At the MACE-MPA-0 (machine-learned potential) level, Ni3PdGe2Si2 (Pm) shows a cell volume (Z = 1) of 108.1 Å³ and a volume per atom of 13.52 Å³.
At the PBE level, Zr3SrBa2O9 (P-3m1) shows a cell volume (Z = 1) of 224.8 Å³.
According to PET-OMat-S (machine-learned potential), rock salt CsH has a cell volume (Z = 4) of 267.8 Å³.
At the r2SCAN level, PdPtGe2 (P21/m) shows a cell volume of 130.5 Å³ and a number of formula units Z of 2.
At the HSE06 level, CsCu2PaS4 (C2/m) shows a cell volume of 417.0 Å³, a number of formula units Z of 2 and a volume per atom of 26.06 Å³.
According to r2SCAN+rVV10, Ta3CuCs4F22 (P-1) has a cell volume of 537.9 Å³ and a number of formula units Z of 1.
According to SevenNet-l3i5 (machine-learned potential), TaVO4 (P-4m2) has a cell volume of 61.16 Å³ and a number of formula units Z of 1.
According to PBE, InSc3La4O12 (P-1) has a cell volume of 276.6 Å³ and a number of atoms in the cell of 20.
According to r2SCAN, MoCu4SO10 (Cm) has a cell volume (Z = 2) of 405.0 Å³ and a volume per atom of 12.66 Å³.
According to r2SCAN, MoZnN2 (P63mc) has a cell volume (Z = 2) of 83.60 Å³.
At the LDA level, TaK2SbO6 (P4/mmm) shows a cell volume (Z = 1) of 124.1 Å³.
At the PBE+D3 level, HgCl (I4/mmm) shows a cell volume (8 atoms) of 222.2 Å³.
According to r2SCAN+rVV10, LaHICl (P63mc) has a cell volume (8 atoms) of 209.4 Å³.
According to PBE, GeSiCSn (Cm) has a cell volume (Z = 4) of 309.5 Å³.
At the PBE level, LaLi3PAs (P3m1) shows a cell volume (Z = 1) of 111.2 Å³.
According to MACE-MPA-0 (machine-learned potential), GaInNAs (Pm) has a cell volume of 311.4 Å³, a number of atoms in the cell of 16 and a volume per atom of 19.46 Å³.